DFT results

## ordered Hg0.2Cd0.8Se0.8S0.2 [No. 44]
r2SCAN+rVV10 results
unit cell volume (20 atoms): 556.0 Å³